monoclinic intermetallic PtAg6Au5 (space group No. 12) was studied in DFT-r2SCAN, where its resistivity times mean free path along worst axis equals 13.0 ×10⁻¹⁶ Ω m².

TiVRhAl (space group F-43m) was studied in DFT-r2SCAN, where its Curie temperature equals 631 K, its mean field temperature equals 826 K, its Curie Weiss temperature equals 826 K, its magnon bandwidth equals 241 meV, its spin wave stiffness equals 417 meV Å² and its exchange stiffness equals 8.6 pJ/m.